We ran PBE+U on AgFeHf<sub>2</sub>F<sub>11</sub> in C2/m, no. 12 (remark: another spin order may be lower) and found that its total spin moment is 4.00 μB/formula unit.
When Bi<sub>4</sub>RhGe<sub>5</sub>O<sub>18</sub> in Pm, no. 6 is calculated with r²SCAN, the total spin moment is 3.00 μB/formula unit.
We ran r²SCAN on VCo<sub>2</sub>Ga<sub>3</sub> in P4/mmm, no. 123 and found that its total spin moment is 0.00 μB/formula unit.
We ran r²SCAN on Ir<sub>2</sub>Ni in C2/m, no. 12 (remark: other calculations of this phase find no net moment) and found that its total spin moment is 1.30 μB/formula unit.
When LiAg<sub>3</sub>Te<sub>2</sub> in Pc, no. 7 is calculated with r²SCAN, the total spin moment is 0.00 μB/formula unit.
We ran r2SCAN+rVV10 on Zn3ZrS5 in Pnma and found that its total spin moment is 0.00 μB/formula unit.
We ran r2SCAN+U on FeZrO<sub>4</sub> in P1, no. 1 and found that its total spin moment is 0.17 μB/formula unit.
We ran r2SCAN+rVV10 on TlIn3Cl4 in R3 and found that its total spin moment is 0.00 μB/formula unit.
When Mg<sub>2</sub>CoZn<sub>2</sub>Cd in C2/m, no. 12 is calculated with LDA, the total spin moment is 0.03 μB/formula unit.
When AgPdTeO<sub>6</sub> in P-31c, no. 163 is calculated with r²SCAN, the total spin moment is 1.00 μB/formula unit.
We ran PBEsol on ThFeB4 in Cmmm and found that its total spin moment is 0.35 μB/formula unit.
We ran rev-vdW-DF2 on InC3Br in R-3m and found that its total spin moment is 0.00 μB/formula unit.
When Fe<sub>2</sub>ZnHgSb<sub>4</sub> in P-3m1, no. 164 is calculated with PBEsol (remark: another spin order may be lower), the total spin moment is 2.23 μB/formula unit.
When TiTc3O12 in Im-3m is calculated with r²SCAN, the total spin moment is 0.00 μB/formula unit.
We ran r²SCAN on La6CoAg2 in P21/c and found that its total spin moment is 0.00 μB/formula unit.
When L10 NiPd in P4/mmm is calculated with r²SCAN, the total spin moment is 1.21 μB/formula unit.
We ran AM05 on Co<sub>2</sub>Pt<sub>3</sub>Cu in P4/mmm, no. 123 and found that its total spin moment is 4.77 μB/formula unit.
We ran PBE on SrPbRu<sub>2</sub>O<sub>6</sub> in Pmn2<sub>1</sub>, no. 31 (remark: another spin order may be lower) and found that its total spin moment is 3.56 μB/formula unit.
We ran HSE06 on Ba<sub>2</sub>SrFeSn<sub>2</sub>O<sub>9</sub> in P3m1, no. 156 (remark: another spin order may be lower) and found that its total spin moment is 4.00 μB/formula unit.
We ran r2SCAN+rVV10 on KGaAl<sub>2</sub>SnP<sub>4</sub> in P6<sub>3</sub>mc, no. 186 and found that its total spin moment is 0.00 μB/formula unit.
We ran r²SCAN on Na2Sc6S9 in P-31m and found that its total spin moment is 0.00 μB/formula unit.
We ran r²SCAN on KAgF6 in R-3 and found that its total spin moment is 0.00 μB/formula unit.
We ran r²SCAN on ZrIr<sub>3</sub>B<sub>4</sub> in P6<sub>3</sub>/m, no. 176 and found that its total spin moment is 0.00 μB/formula unit.
When SrMg2F6 in P-31m is calculated with r²SCAN, the total spin moment is 0.00 μB/formula unit.